Computed values

Compound; Space group; Case; Method; Remark; Result
MgSnAsP; I2_12_12_1; free carriers (electrons); r²SCAN with spin–orbit coupling; -; "900 K Seebeck coefficient when doped to 1e+18 carriers per cubic centimeter -479 μV/K; 900 K Seebeck coefficient when doped to 1e+19 carriers per cubic centimeter -302 μV/K; 900 K Seebeck coefficient when doped to 1e+20 carriers per cubic centimeter -210 μV/K; 900 K Seebeck coefficient when doped to 1e+21 carriers per cubic centimeter -138 μV/K"
Ca5GeSe6; C2/m; free carriers (electrons); r²SCAN with spin–orbit coupling; -; "900 K Seebeck coefficient when doped to 1e+18 carriers per cubic centimeter -644 μV/K; 900 K Seebeck coefficient when doped to 1e+19 carriers per cubic centimeter -446 μV/K; 900 K Seebeck coefficient when doped to 1e+20 carriers per cubic centimeter -252 μV/K; 900 K Seebeck coefficient when doped to 1e+21 carriers per cubic centimeter -83 μV/K"
Cu2HgSnS4; Pmn21; electrons; r²SCAN with spin–orbit coupling; The undoped crystal's own electrons and holes change the coefficient by 10 μV/K or more up to 10¹⁸ per cm³ at 300 K, up to 10¹⁹ at 600 K and up to 10¹⁹ at 900 K, and the second set's often at heavier doping and lower temperature too. Those values hang on the gap, and on giving electrons and holes the same relaxation time. r2SCAN usually makes a gap too narrow. HSE06 gives these bands a gap of 0.74 eV; "900 K Seebeck coefficient when doped to 1e+18 carriers per cubic centimeter -74 μV/K; 900 K Seebeck coefficient when doped to 1e+19 carriers per cubic centimeter -86 μV/K; 900 K Seebeck coefficient when doped to 1e+20 carriers per cubic centimeter -77 μV/K"
MgBe2S3; Cc; electrons; r²SCAN with spin–orbit coupling; -; "900 K Seebeck coefficient when doped to 1e+18 carriers per cubic centimeter -555 μV/K; 900 K Seebeck coefficient when doped to 1e+19 carriers per cubic centimeter -360 μV/K; 900 K Seebeck coefficient when doped to 1e+20 carriers per cubic centimeter -191 μV/K"
double perovskite Ba2InNbO6; -; holes; HSE06 with spin–orbit coupling; -; "900 K Seebeck coefficient when doped to 1e+18 carriers per cubic centimeter 871 μV/K; 900 K Seebeck coefficient when doped to 1e+19 carriers per cubic centimeter 672 μV/K; 900 K Seebeck coefficient when doped to 1e+20 carriers per cubic centimeter 474 μV/K; 900 K Seebeck coefficient when doped to 1e+21 carriers per cubic centimeter 278 μV/K"
Hf(CN2)2; Pbcn; free carriers (electrons); HSE06 with spin–orbit coupling; -; "900 K Seebeck coefficient when doped to 1e+18 carriers per cubic centimeter -724 μV/K; 900 K Seebeck coefficient when doped to 1e+19 carriers per cubic centimeter -526 μV/K; 900 K Seebeck coefficient when doped to 1e+20 carriers per cubic centimeter -332 μV/K; 900 K Seebeck coefficient when doped to 1e+21 carriers per cubic centimeter -162 μV/K"
KCaF3; Pnma; holes; r²SCAN with spin–orbit coupling; The holes are so heavy that they may hop rather than move in bands, which the calculation assumes; "900 K Seebeck coefficient when doped to 1e+18 carriers per cubic centimeter 979 μV/K; 900 K Seebeck coefficient when doped to 1e+19 carriers per cubic centimeter 781 μV/K; 900 K Seebeck coefficient when doped to 1e+20 carriers per cubic centimeter 582 μV/K; 900 K Seebeck coefficient when doped to 1e+21 carriers per cubic centimeter 384 μV/K"
TmCuGe; P6_3/mmc; free carriers (electrons); r²SCAN with spin–orbit coupling; The undoped crystal's own electrons and holes change the coefficient by 10 μV/K or more up to 10²¹ per cm³ at 300 K, up to 10²¹ at 600 K and up to 10²¹ at 900 K, and the second set's often at heavier doping and lower temperature too. Those values hang on the overlap, and on giving electrons and holes the same relaxation time. r2SCAN can close a real gap. In the DFT code and without spin-orbit coupling, HSE06 gives these bands no gap; "900 K Seebeck coefficient when doped to 1e+18 carriers per cubic centimeter -32 μV/K; 900 K Seebeck coefficient when doped to 1e+19 carriers per cubic centimeter -32 μV/K; 900 K Seebeck coefficient when doped to 1e+20 carriers per cubic centimeter -33 μV/K; 900 K Seebeck coefficient when doped to 1e+21 carriers per cubic centimeter -38 μV/K"
Y2Ag2Te3Se; Cm; holes; HSE06 with spin–orbit coupling; -; "900 K Seebeck coefficient when doped to 1e+18 carriers per cubic centimeter 530 μV/K; 900 K Seebeck coefficient when doped to 1e+19 carriers per cubic centimeter 337 μV/K; 900 K Seebeck coefficient when doped to 1e+20 carriers per cubic centimeter 170 μV/K; 900 K Seebeck coefficient when doped to 1e+21 carriers per cubic centimeter 95 μV/K"
Na2BeB2O5; C2/c; free carriers (electrons); r²SCAN with spin–orbit coupling; -; "900 K Seebeck coefficient when doped to 1e+18 carriers per cubic centimeter -563 μV/K; 900 K Seebeck coefficient when doped to 1e+19 carriers per cubic centimeter -366 μV/K; 900 K Seebeck coefficient when doped to 1e+20 carriers per cubic centimeter -180 μV/K"
LaMgGa; P-62m; holes; HSE06 with spin–orbit coupling; -; "900 K Seebeck coefficient when doped to 1e+18 carriers per cubic centimeter -2 μV/K; 900 K Seebeck coefficient when doped to 1e+19 carriers per cubic centimeter -1 μV/K; 900 K Seebeck coefficient when doped to 1e+20 carriers per cubic centimeter 11 μV/K; 900 K Seebeck coefficient when doped to 1e+21 carriers per cubic centimeter 70 μV/K"
Al4B6O15; R3; electrons; HSE06 with spin–orbit coupling; -; "900 K Seebeck coefficient when doped to 1e+18 carriers per cubic centimeter -571 μV/K; 900 K Seebeck coefficient when doped to 1e+19 carriers per cubic centimeter -374 μV/K; 900 K Seebeck coefficient when doped to 1e+20 carriers per cubic centimeter -186 μV/K; 900 K Seebeck coefficient when doped to 1e+21 carriers per cubic centimeter -44 μV/K"
monoclinic Li3BN2; -; holes; HSE06 with spin–orbit coupling; -; "900 K Seebeck coefficient when doped to 1e+18 carriers per cubic centimeter 778 μV/K; 900 K Seebeck coefficient when doped to 1e+19 carriers per cubic centimeter 580 μV/K; 900 K Seebeck coefficient when doped to 1e+20 carriers per cubic centimeter 383 μV/K; 900 K Seebeck coefficient when doped to 1e+21 carriers per cubic centimeter 196 μV/K"
Ba3Y2O6; I4/mmm; free carriers (electrons); r²SCAN with spin–orbit coupling; -; "900 K Seebeck coefficient when doped to 1e+18 carriers per cubic centimeter -652 μV/K; 900 K Seebeck coefficient when doped to 1e+19 carriers per cubic centimeter -454 μV/K; 900 K Seebeck coefficient when doped to 1e+20 carriers per cubic centimeter -256 μV/K; 900 K Seebeck coefficient when doped to 1e+21 carriers per cubic centimeter -75 μV/K"
Ba2Ge; Pnma; holes; HSE06 with spin–orbit coupling; -; "900 K Seebeck coefficient when doped to 1e+19 carriers per cubic centimeter 146 μV/K; 900 K Seebeck coefficient when doped to 1e+20 carriers per cubic centimeter 234 μV/K; 900 K Seebeck coefficient when doped to 1e+21 carriers per cubic centimeter 124 μV/K"
In5As3S3; Pmm2; holes; HSE06 with spin–orbit coupling; -; "900 K Seebeck coefficient when doped to 1e+18 carriers per cubic centimeter 534 μV/K; 900 K Seebeck coefficient when doped to 1e+19 carriers per cubic centimeter 341 μV/K; 900 K Seebeck coefficient when doped to 1e+20 carriers per cubic centimeter 149 μV/K; 900 K Seebeck coefficient when doped to 1e+21 carriers per cubic centimeter 53 μV/K"